DFT results

BaAgScTe3 (P21/m), (001) surface, ending in Te over Te and Sc, from the bulk band edges
functional: r²SCAN+rVV10
CBM depth below vacuum: 4.51 eV

LaNiIrGe2 (P4/nmm)
functional: hybrid DFT (HSE06)
theoretical band gap: 0.00 eV

L12 PtPd3
functional: DFT-PBEsol
V/N: 14.6 Å³/atom

V16SiC4 (C2/m)
functional: DFT (r2SCAN)
400–700 nm absorption cross section per volume of a sphere in water in the small-particle limit: 11 μm²/μm³
700–1350 nm absorption cross section per volume of a sphere in water in the small-particle limit: 3.7 μm²/μm³

amorphous Si69La31 oxynitride with 25% N
functional: r²SCAN+rVV10
remark: a learned potential made the glass
density: 3.997 g/cm3
E: 92.346 GPa
average coordination number of the cations: 4.923
avg. bond length: 2.049 Å
formation energy per atom (E_form): -2.732 eV/atom

Na3PuI6 (C2)
functional: r²SCAN+U
theoretical minimum direct band gap: 1.82 eV
theoretical band gap with SOC: 1.67 eV

Fr2ThF6 (P-62m)
functional: r²SCAN shifted to the HSE06 gap + spin-orbit coupling
direct absorption onset at α = 1 μm⁻¹: 8.07 eV
theoretical absorption onset energy minus bandgap: 0.08 eV
direct absorption onset at α = 10 μm⁻¹: 8.64 eV
α at 589 nm (direct transitions only): 0.00 per μm
ideal solar cell efficiency for a 0.5 μm thick absorber with direct absorption only: 0.0 %

VOF3 (P21/c), conduction electrons
functional: HSE06 + spin-orbit coupling
remark: The electrons are so heavy that they may hop rather than move in bands, which the calculation assumes
thermoelectric power at 600 K and a carrier density of 1e+18 cm⁻³: -834 uV/K
thermoelectric power at 600 K and a carrier density of 1e+19 cm⁻³: -635 uV/K
thermoelectric power at 600 K and a carrier density of 1e+20 cm⁻³: -436 uV/K
thermoelectric power at 600 K and a carrier density of 1e+21 cm⁻³: -235 uV/K

cubic CsPbCl3 (Pm-3m)
functional: DFT-PBEsol
unit-cell parameter a: 5.618 Å
measured: a = 5.599 Å (cubic perovskite, above 47 C)

K6Na6C28H9 (P3)
functional: r²SCAN+rVV10
density: 1.88 g/cm3
energy relative to competing phases: 45 meV atom⁻¹
cohesive energy: 5.18 eV/atom
N(EF): 0.14 per eV per atom

Ca2AuCu4As3 (P-4m2), -1.2% biaxial strain in the (001) plane
functional: DFT (r2SCAN)
V/N: 17.5 Å³/atom

PtCu3 (I4/mmm)
functional: DFT-PBEsol
bulk modulus B0: 197 GPa

Cd(SeH)Br (C2/m)
functional: r²SCAN+rVV10
energy separation between the two highest valence bands: 0.31 eV

In0.9375Ga0.0625As0.9375Sb0.0625/Al0.25Ga0.75Sb on GaSb(001)
functional: HSE06 + spin-orbit coupling
conduction-band edge of Al0.25Ga0.75Sb above that of In0.9375Ga0.0625As0.9375Sb0.0625: 1.102 eV
valence-band edge of In0.9375Ga0.0625As0.9375Sb0.0625 above that of Al0.25Ga0.75Sb: -0.395 eV
theoretical Eg(In0.9375Ga0.0625As0.9375Sb0.0625): 0.173 eV
theoretical Eg(Al0.25Ga0.75Sb): 0.880 eV

BiSbS3 (Pnma)
functional: hybrid DFT (HSE06)
clamped-ion dielectric permittivity ε(∞): 9.87
refractive index n: 3.14
n_max − n_min: 0.678
electronic zero-frequency reflectivity R(0): 0.267
electronic dipole polarizability: 23.7 Å³ per formula unit

Na3CrPu2Te6 (C2/m)
functional: r²SCAN+rVV10
modulus of the Cr atomic spin moment with SO coupling: 3.37 μ_B
modulus of the Pu atomic spin moment with SO coupling: 4.76 μ_B
net spin moment μS from a spin-orbit calculation: 12.74 μB per formula unit

γ-FeSi2, (001) plane strained biaxially by +3.6%, remaining dimensions unchanged
functional: PET-OMat-S (machine-learned potential)
total energy per atom referenced to zero strain: 31.29 meV atom⁻¹
half-trace of the in-plane stress tensor (compression negative): 10.33 GPa

Ti2Cr2CN (Imma)
functional: hybrid DFT (HSE06)
theoretical band gap: 0.00 eV

BaSn(PO4)2 (C2/m), conduction electrons
functional: r²SCAN + spin-orbit coupling
thermoelectric power at 900 K and a carrier density of 1e+18 cm⁻³: -594 uV/K
thermoelectric power at 900 K and a carrier density of 1e+19 cm⁻³: -397 uV/K
thermoelectric power at 900 K and a carrier density of 1e+20 cm⁻³: -210 uV/K
thermoelectric power at 900 K and a carrier density of 1e+21 cm⁻³: -83 uV/K

1T-PtSe2 (P-3m1)
functional: r²SCAN+rVV10
rigidity modulus: 30.3 GPa
E: 74.3 GPa
Poisson's ratio ν: 0.23
density: 9.23 g/cm3
bulk modulus −V(∂P/∂V): 21.9 GPa
universal elastic anisotropy index: 7.3
measured: density = 9.53 g/cm³

VNiPt2 (I4/mmm), double counting: fixed, kelvin: 600
functional: PBEsol+DMFT at 600 K with a fixed double counting
magnetic-ion PDOS normalized to the total DOS at the poorer DMFT gap edge (0 when the gap is absent or determined by a wide band): 0.00 %

Ag9AlS6 (P1)
functional: DFT (r2SCAN)
45 component of the elastic stiffness tensor in Voigt notation: -2.9 GPa
46 component of the elastic stiffness tensor in Voigt notation: 1.4 GPa
56 component of the elastic stiffness tensor in Voigt notation: -1.5 GPa

ScTiAg4 (P4/mmm)
functional: DFT (r2SCAN)
mean Bader charge on scandium atoms: 1.58 e
mean Bader charge on titanium atoms: 1.36 e
mean Bader charge on silver atoms: -0.73 e

Ru2TiGe (P4/mmm)
functional: DFT (r2SCAN)
formation energy: -0.59 eV/atom